| Formula | Space group | Method | Result |
|---|---|---|---|
| CoMn2B2 | Cmmm, #65 | r²SCAN | Mn 3d contribution to N(EF) in states per eV per Mn atom 0.46; Co 3d contribution to N(EF) in states per eV per Co atom 0.27; B 2p contribution to N(EF) in states per eV per B atom 0.17 |
| Pt7Ge2B2 | Cmmm, #65 | r²SCAN | Pt 5d contribution to N(EF) in states per eV per Pt atom 0.18; Ge 4s contribution to N(EF) in states per eV per Ge atom 0.043; Ge 4p contribution to N(EF) in states per eV per Ge atom 0.19; B 2p contribution to N(EF) in states per eV per B atom 0.14 |
| InAuSb2 | P2/m, #10 | r2SCAN+rVV10 | Au 5d contribution to N(EF) in states per eV per Au atom 0.13; In 5s contribution to N(EF) in states per eV per In atom 0.094; In 5p contribution to N(EF) in states per eV per In atom 0.58; Sb 5s contribution to N(EF) in states per eV per Sb atom 0.065; Sb 5p contribution to N(EF) in states per eV per Sb atom 0.38 |
| Ag2PbCuBr6 | P1 | r2SCAN+U+rVV10 | Ag 4d contribution to N(EF) in states per eV per Ag atom 0.32; Pb 6s contribution to N(EF) in states per eV per Pb atom 0.024; Pb 6p contribution to N(EF) in states per eV per Pb atom 0.043; Cu 3d contribution to N(EF) in states per eV per Cu atom 0.69; Br 4p contribution to N(EF) in states per eV per Br atom 0.30 |
| ScPd5Al2 | I4/mmm | r²SCAN | Sc 3d contribution to N(EF) in states per eV per Sc atom 0.24; Pd 4d contribution to N(EF) in states per eV per Pd atom 0.15; Al 3p contribution to N(EF) in states per eV per Al atom 0.25 |
| Ga2Pt4MnMg | C2/m, #12 | r²SCAN | Mn 3d contribution to N(EF) in states per eV per Mn atom 0.29; Pt 5d contribution to N(EF) in states per eV per Pt atom 0.21; Ga 4s contribution to N(EF) in states per eV per Ga atom 0.074; Ga 4p contribution to N(EF) in states per eV per Ga atom 0.30 |
| Cu3Ba4O6Se | Im-3m, #229 | r²SCAN | Ba 5d contribution to N(EF) in states per eV per Ba atom 0.013; Cu 3d contribution to N(EF) in states per eV per Cu atom 0.36; O 2p contribution to N(EF) in states per eV per O atom 0.14; Se 4p contribution to N(EF) in states per eV per Se atom 0.022 |
| CrNiTe4 | P2/m, #10 | r2SCAN+rVV10 | Ni 3d contribution to N(EF) in states per eV per Ni atom 0.23; Cr 3d contribution to N(EF) in states per eV per Cr atom 0.15; Te 5s contribution to N(EF) in states per eV per Te atom 0.009; Te 5p contribution to N(EF) in states per eV per Te atom 0.38 |
| ZrPtAuZn | F-43m | r²SCAN | Zr 4d contribution to N(EF) in states per eV per Zr atom 1.02; Pt 5d contribution to N(EF) in states per eV per Pt atom 0.28; Au 5d contribution to N(EF) in states per eV per Au atom 0.13; Zn 3d contribution to N(EF) in states per eV per Zn atom 0.006 |
| Ca6Ag2Sn7 | C2/m | r²SCAN | Ca 3d contribution to N(EF) in states per eV per Ca atom 0.20; Ag 4d contribution to N(EF) in states per eV per Ag atom 0.058; Sn 5s contribution to N(EF) in states per eV per Sn atom 0.032; Sn 5p contribution to N(EF) in states per eV per Sn atom 0.32 |
| Np3PaSr4N8 | R-3m, #166 | r²SCAN | Sr 4d contribution to N(EF) in states per eV per Sr atom 0.13; Pa 6d contribution to N(EF) in states per eV per Pa atom 0.053; Pa 5f contribution to N(EF) in states per eV per Pa atom 0.16; Np 6d contribution to N(EF) in states per eV per Np atom 0.14; Np 5f contribution to N(EF) in states per eV per Np atom 0.77; N 2p contribution to N(EF) in states per eV per N atom 0.041 |
| Au2Pd3La3 | P-62m, #189 | r²SCAN | La 5d contribution to N(EF) in states per eV per La atom 0.50; La 4f contribution to N(EF) in states per eV per La atom 0.061; Pd 4d contribution to N(EF) in states per eV per Pd atom 0.078; Au 5d contribution to N(EF) in states per eV per Au atom 0.027 |